With DFT (PBEsol), we obtain for V10AgAu [C2/m, No. 12] an average of the 14 shortest interatomic distances from the V site of 2.774 Å.